{"formula": "Pm-3m ScPt(111) grown on P6_3/mmc MoTe2(0001)", "xc": "r²SCAN+rVV10", "remark": "this method failed a lab check: work of separation", "work of interfacial separation [J/m^2]": 0.986}
{"formula": "Ga4SiO8", "sg": "C2/m", "case": "F on O's site, site 4i at 0.15 0 0.21", "xc": "HSE06", "(0/+) charge transition level above the VBM [eV]": 4.55, "(0/+) charge transition level below the CBM [eV]": 0.04}